Calculated properties

Q: What does TM give for Sr4Br7Cl (space group Pm)?
A: The unit cell volume (12 atoms) is 403.2 Å³ and the volume per atom is 33.60 Å³.

Q: What does PBEsol give for Sr3Nb2HfO9 (space group P-3m1)?
A: The conventional cell volume is 198.3 Å³ and the number of formula units Z is 1.

Q: What does r2SCAN+rVV10 give for Sr2RhSb2 (space group C2/m)?
A: The cell volume is 568.8 Å³ and the number of atoms in the cell is 20.

Task: estimate the PBE result for BaSrHf2O6 (space group Fm-3m).
Answer: cell volume V 582.2 Å³ and number of atoms in the cell 40

Q: What does r²SCAN give for BaTiP2O8 (space group P-3m1)?
A: The unit cell volume (12 atoms) is 168.9 Å³ and the volume per atom is 14.07 Å³.

Q: What does r²SCAN give for Mg2Sc2Nb (space group I4/mmm)?
A: The unit-cell volume (10 atoms) is 219.6 Å³.

Q: What does MACE-MPA-0 (machine-learned potential) give for AlTa3Co8 (space group P3m1)?
A: The volume of the unit cell is 150.0 Å³ and the number of formula units Z is 1.

Task: estimate the r²SCAN result for KPt2Te2 (space group P6_3/mmc).
Answer: unit cell volume (10 atoms) 260.5 Å³ and volume per atom 26.05 Å³

Q: What does r²SCAN give for Ba2Zn7Ge (space group P-4m2)?
A: The conventional cell volume (Z = 1) is 218.6 Å³ and the volume per atom is 21.86 Å³.

Q: What does PBEsol give for D019 V3Sn?
A: The cell volume V (Z = 2) is 120.4 Å³ and the volume per atom is 15.05 Å³.

Task: estimate the LDA result for AgGa2SbTe2 (space group I-4m2).
Answer: cell volume (Z = 2) 348.0 Å³

Task: estimate the r²SCAN result for PtAu2 (space group P-3m1).
Answer: unit-cell volume (Z = 1) 50.01 Å³